DFT results

Within r2SCAN+U, Cr and Sc on each other's sites in Sr3ScCrO6 [R-3c] (charge: 0) is found to have an energy cost of swapping two nearby atoms of 1.51 eV.
YHf₄Ir₅ [P4/mmm, tetragonal] was studied in r2SCAN meta-GGA, where its unscreened plasma energy of the conduction electrons equals 4.82 eV, its minimum unscreened ħω_p over polarizations equals 1.39 eV, its lowest plasmon excitation energy equals 15.73 eV, its localised surface plasmon Q factor (−ε1/ε2) for 633 nm light equals 0.16, its solar absorptance at zero transmittance equals 42 % and its T_vis of a 10 nm film equals 40 %.
Li substituting for Hg (Li_Hg) in Mg₃HgS₄ [Pmn2₁, orthorhombic] was studied in DD-RSH-CAM, where its charge-state transition level (1-/1+) referenced to the VBM equals 1.18 eV and its charge-state transition level (1-/1+) under the CBM equals 2.88 eV.
Within HSE06 + spin-orbit coupling, AlAs0.5Sb0.5/AlAs on AlAs0.75Sb0.25(001) is found to have a conduction-band edge of AlAs above that of AlAs₀.₅Sb₀.₅ of -0.189 eV, a valence-band edge of AlAs₀.₅Sb₀.₅ above that of AlAs of 0.565 eV, a calculated band gap of AlAs₀.₅Sb₀.₅ of 1.42 eV and a calculated band gap of AlAs of 1.79 eV.
Within r2SCAN+rVV10, silver aluminum telluride (AgAlTe₂) [I4̄2d, tetragonal] is found to have an average linear thermal expansion coefficient at 100 K of 3.5 ×10⁻⁶ K⁻¹, an average linear thermal expansion coefficient at 200 K of 5.9 ×10⁻⁶ K⁻¹, an average linear thermal expansion coefficient at 300 K of 6.6 ×10⁻⁶ K⁻¹, an average linear thermal expansion coefficient at 400 K of 6.9 ×10⁻⁶ K⁻¹, an average linear thermal expansion coefficient at 500 K of 7.1 ×10⁻⁶ K⁻¹ and an average linear thermal expansion coefficient at 700 K of 7.2 ×10⁻⁶ K⁻¹.
YScCo₂Al [Imm2, orthorhombic] was studied in r2SCAN meta-GGA, where its ρ × λ (worst axis) equals 30.5 ×10⁻¹⁶ Ω m².
Within r2SCAN meta-GGA, La₃InGe₂ [Immm, orthorhombic] is found to have a mean atoms-in-molecules (AIM) charge on La of 1.34 e, a mean atoms-in-molecules (AIM) charge on In of -0.66 e and a mean atoms-in-molecules (AIM) charge on Ge of -1.68 e.
LaMg₅Rh₂ [Immm, orthorhombic] was studied in r2SCAN meta-GGA, where its absorption cross section per unit volume of a small sphere in water from 400 to 700 nm equals 23 μm²/μm³ and its absorption cross section per unit volume of a small sphere in water from 700 to 1350 nm equals 4.0 μm²/μm³.
NaCaHCl2 [P4/nmm] was studied in r2SCAN meta-GGA, where its formation energy per atom equals -1.87 eV per atom.
Within r2SCAN+rVV10, ZnGaAlTe₄ [I4̄, tetragonal] is found to have an E_above_hull of 1 meV atom⁻¹, a cohesive energy (E_coh) of 3.14 eV per atom, a crystal density of 5.27 g cm⁻³ and a DFT+SOC formation energy of -0.489 eV per atom.
ZrPt7 [Fm-3m] was studied in r2SCAN meta-GGA, where its formation energy per atom equals -0.52 eV per atom.
LaNi₂Mg [R3̄m, rhombohedral] was studied in r2SCAN meta-GGA (remark: doubtful), where its intraband plasma energy for polarisation parallel to the c axis equals 2.769 eV.
Sr₃As₂O [Pbam, orthorhombic] was studied in r2SCAN+rVV10, where its formation energy per atom equals -1.85 eV per atom.
Rb₂CsKAg₄S₄ [C2/m, monoclinic] was studied in HISS, where its calculated VBM–CBM gap equals 1.81 eV.
InAlSb₂ [P4̄m2, tetragonal] was studied in PBEsol on HSE06 bands + spin-orbit coupling, where its electron mobility averaged over all directions at 300 K equals 7066 cm² V⁻¹ s⁻¹, its μe,ab (300 K) equals 7026 cm² V⁻¹ s⁻¹, its μe,∥c (300 K) equals 7147 cm² V⁻¹ s⁻¹, its mean μe in the strained plane at 300 K equals 7026 cm² V⁻¹ s⁻¹, its electron mobility μ⊥ (perpendicular to the strained plane, T = 300 K) equals 7147 cm² V⁻¹ s⁻¹ and its Tr(μh)/3 at T = 300 K equals 626.6 cm² V⁻¹ s⁻¹. When In0.5Al0.5Sb (alloy, F-43m) is measured, the hole mobility is 80 cm²/(V s) (298 K, p-type).
Within r2SCAN meta-GGA, pyrochlore yttrium pyrogermanate [Fd3̄m, cubic] (at 600 K) is found to have a cubic anharmonicity of the forces at classical thermal amplitudes as a percentage of the harmonic term of 17, a 100 × τ_4ph⁻¹/τ_total⁻¹ for heat-carrying modes of 12 and a coherence contribution to lattice thermal conductivity in percent of 21.